Calculated properties

With r2SCAN+SOC, we obtain for TiV2Ga3 (Cmmm) a unit cell volume (Z = 2) of 171.1 Å³. With MACE-MPA-0 (machine-learned potential), we obtain for orthorhombic RbCs₃OBr₂ (Immm) a unit cell volume (Z = 2) of 593.6 Å³. With r2SCAN+rVV10, we obtain for monoclinic Sr₃Ge₂N₂ (P2₁/m) a cell volume V (Z = 2) of 308.6 Å³. With r2SCAN+rVV10, we obtain for CuAu2AgIn (P3m1) a unit-cell volume of 91.95 Å³ and a number of atoms in the cell of 5. Calculations on monoclinic CdAgBr₄ (P2/m) with r2SCAN+rVV10 yield a volume of the conventional unit cell (6 atoms) of 168.0 Å³ and a volume per atom of 28.00 Å³. With r2SCAN+rVV10, we obtain for BaTeF6 (Fdd2) a unit cell volume (128 atoms) of 1998 Å³. Calculations on tetragonal NbVCrN₃ (I4mm) with SevenNet-0 (machine-learned potential) (remark: doubtful: it relaxed to a cell whose proportions differ from the given one's by over 8%) yield a conventional cell volume (Z = 2) of 117.1 Å³. With PBE, we obtain for umangite (Cu₃Se₂) a volume of the unit cell of 178.5 Å³, a number of formula units Z of 2 and a volume per atom of 17.85 Å³. With r2SCAN, we obtain for tetragonal Al₉Ni₂Mg (I4₁/amd) a unit-cell volume of 749.3 Å³, a number of formula units Z of 4 and a volume per atom of 15.61 Å³. Calculations on hexagonal Sn₂CoFe (P6/mmm) with PBEsol yield a conventional cell volume (Z = 3) of 201.1 Å³ and a volume per atom of 16.76 Å³. Calculations on tetragonal SnCu₃ (I4/mmm) with HSE06 yield a cell volume V of 115.5 Å³, a number of formula units Z of 2 and a volume per atom of 14.44 Å³. With rMS-RPBEl, we obtain for rhombohedral CuScTe₂ (R3m) a cell volume V (hexagonal axes) of 320.0 Å³ and a number of atoms in the cell of 12. Calculations on trigonal InGaN₂ (P3m1) with PBEsol yield a unit cell volume of 53.57 Å³ and a number of atoms in the cell of 4. Calculations on Magnéli phase V₇O₁₃ with r2SCAN+U+rVV10 yield a unit-cell volume of 398.8 Å³ and a number of atoms in the cell of 40. With r2SCAN, we obtain for cubic HfNH (F4̄3m) a cell volume of 120.5 Å³ and a number of formula units Z of 4. Calculations on 2H-germanium with PBEsol yield a volume of the conventional unit cell (4 atoms) of 93.73 Å³.